{"compound": "orthorhombic AgLaRaTe3", "space_group": "Cmcm", "method": "r2SCAN+rVV10", "unit cell volume (24 atoms) [Å³]": 844.6, "volume per atom [Å³]": 35.19}
{"compound": "tetragonal AuInZr2", "space_group": "I4/mmm", "method": "PBEsol", "unit-cell volume [Å³]": 159.5, "number of atoms in the cell": 8, "volume per atom [Å³]": 19.94}
{"compound": "alpha-Ti", "space_group": "P6_3/mmc", "method": "HSE06", "unit cell volume [Å³]": 34.36, "number of atoms in the cell": 2}
{"compound": "tetragonal As2Cu2Sr", "space_group": "I4/mmm", "method": "PET-MAD-S 1.6 (machine-learned potential)", "conventional cell volume (Z = 2) [Å³]": 188.9}
{"compound": "tetragonal H8Hf5Sn3", "space_group": "P4/mmm", "method": "r²SCAN", "cell volume V (16 atoms) [Å³]": 207.5}
{"compound": "D023 Al3Ti", "method": "PBE", "volume of the unit cell [Å³]": 253.3, "number of atoms in the cell": 16}
{"compound": "orthorhombic NaO4PZn", "space_group": "Imma", "method": "r²SCAN", "unit cell volume [Å³]": 333.5, "number of atoms in the cell": 28}
{"compound": "monoclinic ISSb", "space_group": "C2/m", "method": "MACE-MPA-0+D3(BJ) (machine-learned potential)", "conventional cell volume (12 atoms) [Å³]": 355.3, "volume per atom [Å³]": 29.61}
{"compound": "cubic As3Ga4Sb", "space_group": "P-43m", "method": "PBE", "unit cell volume [Å³]": 202.2, "number of formula units Z": 1}
{"compound": "Ti2SbBi", "space_group": "R-3m", "method": "SOGGA", "unit-cell volume (hexagonal axes) [Å³]": 260.9, "number of atoms in the cell": 12, "volume per atom [Å³]": 21.74}
{"compound": "rhombohedral BiCd3O8", "space_group": "R-3m", "method": "PBEsol", "unit cell volume (hexagonal axes, Z = 3) [Å³]": 626.3}
{"compound": "monoclinic Ge6S3SeTe2", "space_group": "C2/m", "method": "PET-MAD-S 1.6 (machine-learned potential)", "unit-cell volume (Z = 2) [Å³]": 552.9, "volume per atom [Å³]": 23.04}
{"compound": "LuO3Rh perovskite", "method": "r²SCAN", "cell volume V (Z = 4) [Å³]": 221.2}
{"compound": "rhombohedral Cu5Li9Si5", "space_group": "R3m", "method": "r²SCAN", "unit-cell volume (hexagonal axes) [Å³]": 696.0, "number of formula units Z": 3}
{"compound": "Al4TeSe2S", "space_group": "P3m1", "method": "LDA", "conventional cell volume (8 atoms) [Å³]": 197.6}
{"compound": "LaTaO4", "space_group": "P21/c", "method": "PBEsol", "conventional cell volume (12 atoms) [Å³]": 168.4}
{"compound": "monoclinic Cl4W", "space_group": "C2/m", "method": "r²SCAN", "unit-cell volume (20 atoms) [Å³]": 495.8}
{"compound": "orthorhombic AlCu2Rh2Ti3", "space_group": "Pmm2", "method": "r²SCAN", "unit cell volume (Z = 1) [Å³]": 116.5, "volume per atom [Å³]": 14.56}
{"compound": "LaAu2AgGa2", "space_group": "P-3m1", "method": "PBEsol", "unit-cell volume (6 atoms) [Å³]": 119.5}
{"compound": "alpha-Zr", "method": "MS2", "unit cell volume (2 atoms) [Å³]": 46.36}
{"compound": "tetragonal BrCl3CsMgRb", "space_group": "I4mm", "method": "PET-OMAD-S (machine-learned potential)", "unit cell volume [Å³]": 426.8, "number of atoms in the cell": 14, "volume per atom [Å³]": 30.48}
{"compound": "monoclinic BiCa2Mg2P2SbSr2", "space_group": "Cm", "method": "rMS-RPBEl", "unit-cell volume [Å³]": 601.1, "number of formula units Z": 2}
{"compound": "cubic CV3Zr3", "space_group": "Fd-3m", "method": "PBE", "volume of the unit cell [Å³]": 1830, "number of formula units Z": 16}
{"compound": "orthorhombic BGaInP3", "space_group": "Imm2", "method": "r²SCAN", "cell volume (Z = 2) [Å³]": 224.5}
{"compound": "orthorhombic BaPd2Si", "space_group": "Cmcm", "method": "r²SCAN", "conventional cell volume [Å³]": 348.6, "number of formula units Z": 4}
{"compound": "orthorhombic AuCuPdSn", "space_group": "Ama2", "method": "r²SCAN", "volume of the conventional unit cell (Z = 4) [Å³]": 262.5}
{"compound": "tetragonal Pt8Zr", "space_group": "I4/mmm", "method": "PBEsol", "unit-cell volume (Z = 2) [Å³]": 277.8}
{"compound": "tetragonal Al2NiRu", "space_group": "P4/mmm", "method": "PBEsol", "unit-cell volume (4 atoms) [Å³]": 50.13}
{"compound": "InTe", "space_group": "Fm-3m", "method": "AM05", "conventional cell volume [Å³]": 235.0, "number of formula units Z": 4}
{"compound": "cubic Ni2PbRu", "space_group": "Fm-3m", "method": "PBEsol", "conventional cell volume [Å³]": 223.3, "number of formula units Z": 4}
{"compound": "VFeIrPt", "space_group": "Pmmm", "method": "MACE-MPA-0 (machine-learned potential)", "cell volume V (Z = 1) [Å³]": 54.68}
{"compound": "orthorhombic Ge2NbSc", "space_group": "Amm2", "method": "PET-OMat-S (machine-learned potential)", "conventional cell volume (Z = 2) [Å³]": 145.7}